YVxAl1−xO3 (x = 0.375) (#62), disordered solid solution
functional: DFT-HSE06
theoretical band gap: 2.75 eV

C8H14O12Sr2 (P21/c)
functional: r2SCAN+rVV10
theoretical band gap: 5.29 eV